Simulation summary

w-AlN, under 15 GPa
functional: GGA-PBEsol
bulk modulus: 258 GPa
observed: AlN (wurtzite, P63mc) at ambient pressure: bulk modulus = 208 GPa

CuMn(HF2)2F2 (P21/c)
functional: r2SCAN+U
bulk modulus: 20 GPa